Q: What does r2SCAN give for Rh2PdZn9 in P4/mmm?
A: The CIELAB lightness L* is 78, the CIELAB a* is 10, the CIE b* is 17 and the C* (CIELAB color) is 20.

Task: estimate the r2SCAN result for Ge<sub>4</sub>Sr<sub>3</sub> in Immm, orthorhombic.
Answer: CIELAB lightness L* 65, CIELAB a* 0.00, CIE b* -12 and C* (CIELAB color) 12

Task: estimate the r2SCAN result for In in Fddd, orthorhombic.
Answer: CIELAB lightness L* 96, CIELAB a* -1, CIE b* 0.00 and C* (CIELAB color) 1

Q: What does r2SCAN give for Cu<sub>4</sub>Ge<sub>4</sub>Ho<sub>3</sub> in Immm, orthorhombic?
A: The CIELAB lightness L* is 73, the CIELAB a* is 4, the CIE b* is -2 and the C* (CIELAB color) is 4.

Task: estimate the r2SCAN result for Ba<sub>3</sub>Ge<sub>16</sub>Ir<sub>4</sub> in I4/mmm, tetragonal.
Answer: CIELAB lightness L* 75, CIELAB a* 0.00 and C* (CIELAB color) 1

Task: estimate the r2SCAN result for Pd<sub>8</sub>Ru in I4/mmm, tetragonal.
Answer: CIELAB lightness L* 88, CIELAB a* 1, CIE b* 2 and C* (CIELAB color) 2

Task: estimate the r2SCAN result for MgSrZn<sub>17</sub> in R3m, rhombohedral.
Answer: CIELAB lightness L* 90, CIELAB a* -1, CIE b* -1 and C* (CIELAB color) 1

Task: estimate the r2SCAN result for InLaSr<sub>2</sub> in P4mm, tetragonal.
Answer: CIELAB lightness L* 79, CIELAB a* 0.00, CIE b* 6 and C* (CIELAB color) 6

Task: estimate the r2SCAN result for Au<sub>4</sub>Cu<sub>2</sub>GaSb in R-3m, rhombohedral.
Answer: CIELAB lightness L* 87, CIELAB a* -1, CIE b* 6 and C* (CIELAB color) 6

Task: estimate the r2SCAN result for CuPd<sub>4</sub> in I4/mmm, tetragonal.
Answer: CIELAB lightness L* 86, CIELAB a* 1, CIE b* 3 and C* (CIELAB color) 3

Q: What does r2SCAN give for CuFe<sub>3</sub>Ge<sub>2</sub>Zr<sub>3</sub> in P-62m, hexagonal?
A: The CIELAB lightness L* is 76, the CIELAB a* is 1, the CIE b* is -1 and the C* (CIELAB color) is 1.

Task: estimate the r2SCAN result for Al<sub>4</sub>IrLa in Cmcm, orthorhombic.
Answer: CIELAB lightness L* 79, CIELAB a* 1, CIE b* 3 and C* (CIELAB color) 3

Q: What does r2SCAN give for BaC<sub>2</sub>Mn<sub>2</sub> in I4/mmm, tetragonal?
A: The CIELAB lightness L* is 69, the CIELAB a* is 4, the CIE b* is 6 and the C* (CIELAB color) is 7.

Q: What does r2SCAN+rVV10 give for PSb<sub>2</sub>Sn<sub>4</sub> in R-3m, rhombohedral?
A: The CIELAB lightness L* is 91, the CIELAB a* is -1, the CIE b* is -1 and the C* (CIELAB color) is 1.

Q: What does r2SCAN give for CaRu<sub>2</sub>Si<sub>4</sub>Y in Pm, monoclinic?
A: The CIELAB lightness L* is 70, the CIELAB a* is 0.00, the CIE b* is 0.00 and the C* (CIELAB color) is 0.00.

Task: estimate the r2SCAN+U result for delafossite CoO<sub>2</sub>Pd.
Answer: CIELAB lightness L* 64, CIELAB a* 4, CIE b* -6 and C* (CIELAB color) 7